DFT results

According to r²SCAN shifted to the HSE06 gap, PtSrPoO6 in P312 has a RI (long-wavelength limit) of 2.28, an ε∞ of 5.19, an index of refraction n for 589 nm light of 2.52, a birefringence Δn at long wavelengths of 0.366, a birefringence at 589 nm of 0.594 and a photon energy hν at the 1 per micron onset of direct absorption of 2.72 eV. According to GGA-PBEsol, AgInTe2 in I-42d has a modulus of rigidity (Hill average) of 14.48 GPa, a Hill-averaged Young's modulus of 39.19 GPa, an elastic stiffness c11 of 56.18 GPa, an elastic stiffness c12 of 38.65 GPa, an elastic stiffness c13 of 38.64 GPa and an elastic stiffness c33 of 56.05 GPa. At the r²SCAN level, AlK3O3 in C2/m shows a static dielectric constant κ of 7.8. According to r²SCAN, a (001) slab of AgY3O6 in P-1 (terminated by a half-occupied layer of Ag, with O beneath, from the bulk band edges) has a CBM depth below vacuum of 4.78 eV.